hexagonal NbN (10-10)/cubic LiCl (100) by r²SCAN+rVV10 => minimum atom–atom distance between film and substrate 3.18 Å, interface dipole 0.09 eV
cubic ScS (100)/cubic KF (100) by r²SCAN+rVV10 => minimum atom–atom distance between film and substrate 2.58 Å, interface dipole 3.22 eV